| compound | theory | remark | hole barrier [eV] |
|---|---|---|---|
| amorphous Si0.6Lu0.4O1.8/4H-SiC stack | r²SCAN with hybrid band edges | a learned potential made the glass | 2.798 |
| amorphous HfSiO4–Au3Ta interface | r²SCAN with HSE06 band edges | a learned potential made the glass; doubtful | 4.226 |
| MgMo on amorphous SiO2 | r²SCAN with HSE06 band edges | a learned potential made the glass; doubtful | 5.82 |
| amorphous HfO2–crystalline ZrN interface, with 4.5 O/nm² at the interface | r²SCAN with HSE06 band edges | a learned potential made the glass; doubtful | 3.828 |
| amorphous Al2O3–crystalline Ti3Ir interface, with 2 O/nm² at the interface | r²SCAN with HSE06 band edges | a learned potential made the glass; doubtful | 4.339 |
| PtSb on amorphous Al2O3 | r²SCAN with HSE06 band edges | a learned potential made the glass; doubtful | 3.553 |
| amorphous Al2O3–Zn3Sb interface | r²SCAN with HSE06 band edges | a learned potential made the glass; doubtful | 4.477 |
| amorphous Al2O3–crystalline Ni3Ag interface | r²SCAN with HSE06 band edges | a learned potential made the glass; doubtful | 3.599 |
| amorphous HfO2–Hf interface | r²SCAN with HSE06 band edges | a learned potential made the glass; doubtful | 4.417 |
| amorphous ZrO2–Ni3Bi interface | r²SCAN with HSE06 band edges | a learned potential made the glass; doubtful | 3.692 |
| amorphous Al2O3–Be3W interface | r²SCAN with HSE06 band edges | a learned potential made the glass; doubtful | 4.518 |
| amorphous Al2O3–crystalline Ru3Zr interface, with 4.5 O/nm² at the interface | r²SCAN with HSE06 band edges | a learned potential made the glass; doubtful | 4.296 |
| amorphous Al2O3–crystalline W3VN4 interface, with 7 O/nm² at the interface | r²SCAN with HSE06 band edges | a learned potential made the glass; doubtful | 2.455 |
| amorphous HfO2–Os3Ni interface | r²SCAN with HSE06 band edges | a learned potential made the glass; doubtful | 3.519 |
| amorphous HfO2–crystalline TaC interface, with 2 O/nm² at the interface | r²SCAN with HSE06 band edges | a learned potential made the glass; doubtful | 3.404 |
| amorphous ZrO2–crystalline ReTa interface, with 4.5 O/nm² at the interface | r²SCAN with HSE06 band edges | a learned potential made the glass; doubtful | 3.748 |